GeSeTe (I2₁2₁2₁) was studied in r²SCAN+rVV10, where its volume of the conventional unit cell equals 368.9 Å³ and its number of atoms in the cell equals 12.